DFT-r2SCAN predicts that Sc7AlN8 (R-3m) has a net magnetic moment of 0.00 μB/formula unit.
r2SCAN+rVV10 predicts that Sc2O (I4_1/amd) has a magnetic moment of 0.00 μB/formula unit.
revPBE gives MnSe (P6_3/mmc) (remark: not the ground state) a magnetic moment per formula unit of 4.66 μB.
DFT-r2SCAN gives Ta7Si (P6_3/mmc) a magnetic moment per formula unit of 0.00 μB.